At the PBEsol level, rhombohedral NaInO₂ (R3̄m, No. 166) shows a volume of the unit cell (hexagonal axes) of 149.2 Å³ and a number of formula units Z of 3.
According to SevenNet-l3i5 (machine-learned potential), Rh2AgGe (Pm-3m) has a unit cell volume (Z = 4) of 238.0 Å³.
At the r2SCAN+rVV10 level, hexagonal CsMnBr₃ (P6₃/mmc, No. 194) shows a unit cell volume (10 atoms) of 315.6 Å³.
According to HSEsol, Ag3HgPO4 (P1) has a unit-cell volume of 128.8 Å³ and a number of atoms in the cell of 9.
According to r2SCAN, monoclinic SrTaCu₂As₃ (C2, No. 5) has a unit cell volume of 634.8 Å³ and a number of formula units Z of 4.
At the SevenNet-l3i5 (machine-learned potential) level, TaB (Fm-3m) shows a conventional cell volume of 98.70 Å³ and a number of formula units Z of 4.
At the r2SCAN level, triclinic Cu₂Al₂Si₃P₇ (P1, No. 1) shows a volume of the unit cell (14 atoms) of 259.3 Å³.
According to r2SCAN+rVV10, tetragonal Au₂AgCuIn₂ (P4̄m2, No. 115) has a cell volume V of 123.7 Å³ and a number of atoms in the cell of 6.
According to r2SCAN, Sc2Ni6Si (P-3m1) has a unit cell volume (Z = 1) of 115.2 Å³ and a volume per atom of 12.80 Å³.
At the PBE level, monoclinic Si₂GeO₆ (C2, No. 5) shows a volume of the unit cell (18 atoms) of 245.7 Å³.
At the SevenNet-l3i5 (machine-learned potential) level, cubic ScAlO₃ (Pm3̄m, No. 221) shows a unit cell volume (5 atoms) of 48.54 Å³ and a volume per atom of 9.707 Å³.
At the r2SCAN level, orthorhombic EuTa₂S₆ (Pbcn, No. 60) shows a conventional cell volume of 797.4 Å³, a number of atoms in the cell of 36 and a volume per atom of 22.15 Å³.
According to OFR2, trigonal Zr₂MoC₂N (P3̄m1, No. 164) has a cell volume (Z = 1) of 70.00 Å³ and a volume per atom of 11.67 Å³.
At the r2SCAN level, monoclinic Ag₁₁In₉ (P2/m, No. 10) shows a cell volume V of 414.6 Å³ and a number of atoms in the cell of 20.
According to GFN1-xTB (tight binding), monoclinic Sn₂GeSi (Cm, No. 8) has a volume of the conventional unit cell of 666.5 Å³ and a number of formula units Z of 6.
According to r2SCAN, orthorhombic BaCaCo₂Si₂ (Pmma, No. 51) has a unit cell volume of 274.3 Å³, a number of formula units Z of 2 and a volume per atom of 22.86 Å³.